Crystal  Symmetry  Case  Method  Remark  Result
Hf6Co23  Fm-3m  -  r2SCAN + spin-orbit coupling  -  mL(Hf) with spins along the a direction -0.022 μ_B
BiAg5Se5  C2/m  -  r2SCAN meta-GGA  -  bare intraband plasma frequency ħω_p 3.20 eV; smallest eigenvalue of the unscreened plasma frequency tensor 2.55 eV; lowest plasmon frequency 14.78 eV; solar absorptance of an opaque sample 58 %; T_lum (film thickness 10 nm) 39 %; energy width ΔE of the hyperbolic window 0.00 eV
ZnPtRhCa2  Imm2  -  r2SCAN meta-GGA  -  average volume per atom 20.5 A^3/atom
V4InSe8  F-43m  -  HSE06 hybrid DFT  -  theoretical min. direct gap 1.19 eV
C12H16N2O  P-1  -  r2SCAN+rVV10 shifted to the HSE06 gap  -  energy at which direct absorption first reaches 1 per micrometre 3.78 eV; theoretical absorption onset relative to the band gap 0.03 eV; energy at which direct absorption first reaches 10 per micrometre 3.80 eV; α_direct at λ = 589 nm 0.00 per μm; ideal solar cell efficiency η (thickness L = 0.5 μm, direct absorption) 0.3 %
Nb2SiTe4  P2/m  -  r2SCAN+rVV10  -  density of states at the Fermi level with spin-orbit coupling 0.24 per eV per atom
Pd5TiSc2  Pbam  -  r2SCAN meta-GGA  -  bare intraband plasma frequency ħω_p 3.07 eV; smallest eigenvalue of the unscreened plasma frequency tensor 2.77 eV; lowest plasmon frequency 10.20 eV; solar absorptance of an opaque sample 45 %; T_lum (film thickness 10 nm) 27 %; energy width ΔE of the hyperbolic window 0.00 eV
zinc disulfide (ZnS2)  Pa-3  (1 1 0) facet, S-terminated, with Zn (out of Zn2S2) and S beneath, from the bulk band edges  r2SCAN meta-GGA  -  conduction band minimum below the vacuum level 3.78 eV
Tl2NaK3Cl6  C2/m  -  HSE06 hybrid DFT  -  theoretical min. direct gap 4.81 eV; theoretical band gap in the presence of spin-orbit coupling 4.61 eV; theoretical Eg^dir (with SOC) 4.62 eV
cubic HfN(100) on top of cubic HfO2(111)  -  -  r2SCAN+rVV10  -  minimum atom–atom distance between film and substrate 2.10 Å; interface dipole barrier -0.489 eV
Ga2MgTe4  R-3m  -  r2SCAN+rVV10  -  single-layer ionisation potential 4.67 eV; χ (monolayer) 4.16 eV; monolayer thickness between outermost atomic centers 10.47 Å; layer strain upon isolation from the bulk 0.0 %; interlayer distance in the bulk crystal 13.95 Å; shortest interatomic distance between layers 4.25 Å
In4SeS5  P3m1  -  r2SCAN+rVV10  -  energy above the lowest-energy combination of other phases 24 meV atom⁻¹
CrCu3  Pm-3m  -  r2SCAN meta-GGA  not the ground state; doubtful  average volume per atom 12.6 A^3/atom
CdAuYb  Pnma  -  r2SCAN meta-GGA  -  Cd 4d orbital occupancy per atom 9.9; centroid of the occupied Cd 4d PDOS (EF = 0) -9.24 eV
CdHg4Sc3  R-3m  -  r2SCAN meta-GGA  -  wavelength at the reflectance minimum 420 nm; reflectivity at the dip 47 %
tetragonal NbTe4(100) on top of cubic V3Sb(110)  -  -  r2SCAN+rVV10  -  work of separation W_sep 3.11 J/m^2; minimum atom–atom distance between film and substrate 2.58 Å; contact potential difference 1.08 eV
Ce2Np2S7  Imm2  -  r2SCAN meta-GGA  -  theoretical total gap width in the non-metallic spin channel 1.31 eV
CrGa12Al6  P-1  -  r2SCAN meta-GGA  -  N_3d(EF) of Cr in states/(eV·Cr atom) 0.84; N_4s(EF) of Ga in states/(eV·Ga atom) 0.088; N_4p(EF) of Ga in states/(eV·Ga atom) 0.25; N_3p(EF) of Al in states/(eV·Al atom) 0.19
C49 ZrSi2(001) on top of trigonal BaMg2As2(10-11)  -  -  r2SCAN+rVV10  -  minimum atom–atom distance between film and substrate 2.64 Å; interface dipole barrier 1.00 eV
GaCdBO4  I-4  -  r2SCAN meta-GGA  -  energy above the hull (EAH) 9 meV atom⁻¹; E_coh 5.12 eV/atom; density 5.20 g/cc
IrSnLi4O6  C2  Mössbauer signal from 193Ir nuclei  r2SCAN meta-GGA  -  δ(Ir) relative to metallic Ir -0.99 mm/s
Al6CuAuBa2  R-3m  -  r2SCAN+rVV10+SOC  -  theoretical Eg 0.00 eV
(10-10)-oriented PdZr6Te2 surface  P-62m  film thickness 13.3 Å  r2SCAN meta-GGA  -  near-Fermi-level density of states (DOS, window half-width ≈ 0.2 eV) 0.987 states/eV per atom
CaTe2F10  C2/c  -  r2SCAN+rVV10  -  shortest Te–F bond length 1.92 Å; shortest Ca–F bond length 2.28 Å
In2HgPt3  P4/mmm  -  mBEEF  -  near-Fermi-level density of states (DOS, window half-width ≈ 0.2 eV) 0.430 states/eV per atom
CrKBrCl2  P4/mmm  -  r2SCAN+U+rVV10  -  DOS at EF 0.16 per eV per atom
AcYNa2Se4  P2/m  -  r2SCAN+rVV10  -  shortest Y–Se bond length 2.89 Å; shortest Na–Se bond length 2.99 Å; shortest Ac–Se bond length 3.06 Å
SnYF7  P2_1/c  F interstitial  r2SCAN with HSE06 band edges  -  trap level Et − Ev (0/+) 1.06 eV; trap depth Ec − Et (0/+) 6.61 eV; trap level Et − Ev (-/0) 2.17 eV; trap depth Ec − Et (-/0) 5.49 eV
(1 0 0)-oriented In7Pd2Sc surface  I4/mmm  film thickness 4.5 Å  DFT-LDA  -  near-Fermi-level density of states (DOS, window half-width ≈ 0.2 eV) 0.690 states/eV per atom
orthorhombic CoMnSi  Pnma  double counting: fixed, kelvin: 600  r2SCAN+DMFT at 600 K with a fixed double counting  -  smaller of the magnetic-ion shares of the valence and conduction band edge states in DMFT, taken as 0 when no gap exists or a wide band sets it 0.00 %
zinc rhodate spinel  -  H interstitial defect, under the most favorable growth conditions for the defect  r2SCAN with HSE06 band edges  -  energy of formation for net charge +1 with the electron chemical potential at the VBM 0.55 eV; energy of formation for net charge 0 with the electron chemical potential at the VBM 2.48 eV; energy of formation for net charge -1 with the electron chemical potential at the VBM 4.62 eV
Al2ZnTeSe3  P1  holes in the valence band  HSE06 + spin-orbit coupling  -  absolute Seebeck coefficient S(T = 900 K) at doping level N = 1e+18 cm⁻³ 726 μV K⁻¹; absolute Seebeck coefficient S(T = 900 K) at doping level N = 1e+19 cm⁻³ 528 μV K⁻¹; absolute Seebeck coefficient S(T = 900 K) at doping level N = 1e+20 cm⁻³ 331 μV K⁻¹; absolute Seebeck coefficient S(T = 900 K) at doping level N = 1e+21 cm⁻³ 146 μV K⁻¹